Calculated properties

When C12H20CuN10O6 in P-1 is calculated with r2SCAN+rVV10, the zz component of the Cu electric-field-gradient tensor in its principal axis system is -8.89 ×10²¹ V/m², the quadrupole asymmetry parameter for copper is 0.38, the magnitude of CQ(Cu) is 47.3 MHz and the highest zero-field quadrupole resonance frequency of the Cu nuclei is 24.2 MHz.
We ran r2SCAN on V5CoRu6 in No. 65 and found that its zz component of the Co electric-field-gradient tensor in its principal axis system is 0.83 ×10²¹ V/m², its quadrupole asymmetry parameter for cobalt is 0.57, its magnitude of CQ(Co) is 8.46 MHz and its highest zero-field quadrupole resonance frequency of the Co nuclei is 1.75 MHz.
We ran r2SCAN+rVV10 on Sr3PoSe2 in No. 164 and found that its zz component of the Po electric-field-gradient tensor in its principal axis system is 14.3 ×10²¹ V/m², its quadrupole asymmetry parameter for polonium is 0.00, its zz component of the Se electric-field-gradient tensor in its principal axis system is -1.74 ×10²¹ V/m² and its quadrupole asymmetry parameter for selenium is 0.00.
When PbOsF7 in No. 2 is calculated with r2SCAN+rVV10, the zz component of the Pb electric-field-gradient tensor in its principal axis system is -26.7 ×10²¹ V/m² and the quadrupole asymmetry parameter for lead is 0.90.
We ran r2SCAN on CaPt2Sn4 in Pnma and found that its zz component of the Ca electric-field-gradient tensor in its principal axis system is 1.65 ×10²¹ V/m², its quadrupole asymmetry parameter for calcium is 0.38, its magnitude of CQ(Ca) is 1.63 MHz and its highest zero-field quadrupole resonance frequency of the Ca nuclei is 0.344 MHz.
We ran r2SCAN+rVV10 on C6H6N2O in No. 14 and found that its zz component of the O electric-field-gradient tensor in its principal axis system is -14.6 ×10²¹ V/m², its quadrupole asymmetry parameter for oxygen is 0.41, its magnitude of CQ(O) is 9.02 MHz and its highest zero-field quadrupole resonance frequency of the O nuclei is 2.62 MHz.
We ran r2SCAN on Y2Pd3AlSi4 in No. 115 and found that its zz component of the Y electric-field-gradient tensor in its principal axis system is 5.26 ×10²¹ V/m², its quadrupole asymmetry parameter for yttrium is 0.07, its zz component of the Al electric-field-gradient tensor in its principal axis system is -1.11 ×10²¹ V/m², its quadrupole asymmetry parameter for aluminum is 0.00, its magnitude of CQ(Al) is 3.95 MHz and its highest zero-field quadrupole resonance frequency of the Al nuclei is 1.18 MHz.
When LaSc2Ag2In2 in No. 166 is calculated with r2SCAN, the zz component of the La electric-field-gradient tensor in its principal axis system is 1.65 ×10²¹ V/m², the quadrupole asymmetry parameter for lanthanum is 0.00, the magnitude of CQ(La) is 8.21 MHz, the highest zero-field quadrupole resonance frequency of the La nuclei is 1.76 MHz, the zz component of the Sc electric-field-gradient tensor in its principal axis system is 1.80 ×10²¹ V/m² and the quadrupole asymmetry parameter for scandium is 0.00.
When Ce3CCl5 in C2/c is calculated with r2SCAN+U, the zz component of the C electric-field-gradient tensor in its principal axis system is 0.54 ×10²¹ V/m² and the quadrupole asymmetry parameter for carbon is 0.16.
When TiVAu in No. 129 is calculated with r2SCAN, the zz component of the Ti electric-field-gradient tensor in its principal axis system is 0.59 ×10²¹ V/m², the quadrupole asymmetry parameter for titanium is 0.00, the magnitude of CQ(Ti) is 3.49 MHz, the highest zero-field quadrupole resonance frequency of the Ti nuclei is 0.749 MHz, the zz component of the V electric-field-gradient tensor in its principal axis system is 0.70 ×10²¹ V/m² and the quadrupole asymmetry parameter for vanadium is 0.00.
When CoPt9Zn2 in No. 123 is calculated with r2SCAN, the zz component of the Co electric-field-gradient tensor in its principal axis system is -2.88 ×10²¹ V/m², the quadrupole asymmetry parameter for cobalt is 0.00, the magnitude of CQ(Co) is 29.3 MHz, the highest zero-field quadrupole resonance frequency of the Co nuclei is 6.28 MHz, the zz component of the Zn electric-field-gradient tensor in its principal axis system is 0.10 ×10²¹ V/m² and the quadrupole asymmetry parameter for zinc is 0.00.
When WFe4Pd in No. 216 is calculated with r2SCAN, the zz component of the W electric-field-gradient tensor in its principal axis system is 0.00 ×10²¹ V/m², the zz component of the Fe electric-field-gradient tensor in its principal axis system is -7.09 ×10²¹ V/m², the quadrupole asymmetry parameter for iron is 0.00 and the zz component of the Pd electric-field-gradient tensor in its principal axis system is 0.00 ×10²¹ V/m².
When Ba2Ca2BiSbO in No. 107 is calculated with r2SCAN+rVV10, the zz component of the Ca electric-field-gradient tensor in its principal axis system is -3.39 ×10²¹ V/m², the quadrupole asymmetry parameter for calcium is 0.01, the magnitude of CQ(Ca) is 3.35 MHz, the highest zero-field quadrupole resonance frequency of the Ca nuclei is 0.718 MHz, the zz component of the Bi electric-field-gradient tensor in its principal axis system is 7.34 ×10²¹ V/m² and the quadrupole asymmetry parameter for bismuth is 0.00.
We ran r2SCAN on La2Cu3AuSn4 in No. 115 and found that its zz component of the La electric-field-gradient tensor in its principal axis system is 2.98 ×10²¹ V/m², its quadrupole asymmetry parameter for lanthanum is 0.06, its magnitude of CQ(La) is 14.9 MHz and its highest zero-field quadrupole resonance frequency of the La nuclei is 3.18 MHz.
We ran r2SCAN+rVV10 on Rb3Bi3NpS8 in No. 166 and found that its zz component of the Rb electric-field-gradient tensor in its principal axis system is -5.51 ×10²¹ V/m², its quadrupole asymmetry parameter for rubidium is 0.38, its magnitude of CQ(Rb) is 17.8 MHz, its highest zero-field quadrupole resonance frequency of the Rb nuclei is 9.11 MHz, its zz component of the Bi electric-field-gradient tensor in its principal axis system is 5.85 ×10²¹ V/m² and its quadrupole asymmetry parameter for bismuth is 0.88.
We ran r2SCAN+rVV10 on C2H6CuISe in No. 14 and found that its zz component of the I electric-field-gradient tensor in its principal axis system is 28.9 ×10²¹ V/m², its quadrupole asymmetry parameter for iodine is 0.71, its magnitude of CQ(I) is 480 MHz and its highest zero-field quadrupole resonance frequency of the I nuclei is 133 MHz.
We ran r2SCAN on Y3Mg3PtGe2 in No. 189 and found that its zz component of the Ge electric-field-gradient tensor in its principal axis system is -4.32 ×10²¹ V/m², its quadrupole asymmetry parameter for germanium is 0.00, its magnitude of CQ(Ge) is 20.5 MHz and its highest zero-field quadrupole resonance frequency of the Ge nuclei is 3.41 MHz.
We ran r2SCAN on Sc4Pd2AgZn in No. 166 and found that its zz component of the Zn electric-field-gradient tensor in its principal axis system is 0.00 ×10²¹ V/m².
We ran r2SCAN on Rb8ZrMo6O24 in No. 12 and found that its zz component of the Zr electric-field-gradient tensor in its principal axis system is -5.40 ×10²¹ V/m², its quadrupole asymmetry parameter for zirconium is 0.76, its magnitude of CQ(Zr) is 23.0 MHz and its highest zero-field quadrupole resonance frequency of the Zr nuclei is 6.33 MHz.
When ZrNi2Zn20 in Fd-3m is calculated with r2SCAN, the zz component of the Zr electric-field-gradient tensor in its principal axis system is 0.00 ×10²¹ V/m², the zz component of the Ni electric-field-gradient tensor in its principal axis system is -3.46 ×10²¹ V/m², the quadrupole asymmetry parameter for nickel is 0.00, the magnitude of CQ(Ni) is 13.5 MHz and the highest zero-field quadrupole resonance frequency of the Ni nuclei is 6.77 MHz.
When NiPt5 in P-62m is calculated with r2SCAN, the zz component of the Ni electric-field-gradient tensor in its principal axis system is 2.95 ×10²¹ V/m², the quadrupole asymmetry parameter for nickel is 0.00, the magnitude of CQ(Ni) is 11.6 MHz and the highest zero-field quadrupole resonance frequency of the Ni nuclei is 5.78 MHz.
We ran r2SCAN on SrAg2F8 in No. 82 and found that its zz component of the Ag electric-field-gradient tensor in its principal axis system is -19.6 ×10²¹ V/m² and its quadrupole asymmetry parameter for silver is 0.08.
When MgRh2Pt8 in No. 12 is calculated with r2SCAN, the zz component of the Mg electric-field-gradient tensor in its principal axis system is -0.15 ×10²¹ V/m², the quadrupole asymmetry parameter for magnesium is 0.87, the magnitude of CQ(Mg) is 0.715 MHz and the highest zero-field quadrupole resonance frequency of the Mg nuclei is 0.193 MHz.
When C10H12BrNO4 in No. 2 is calculated with r2SCAN+rVV10, the zz component of the N electric-field-gradient tensor in its principal axis system is -2.42 ×10²¹ V/m², the quadrupole asymmetry parameter for nitrogen is 0.08, the magnitude of CQ(N) is 1.20 MHz, the highest zero-field quadrupole resonance frequency of the N nuclei is 0.924 MHz, the zz component of the Br electric-field-gradient tensor in its principal axis system is 73.6 ×10²¹ V/m² and the quadrupole asymmetry parameter for bromine is 0.01.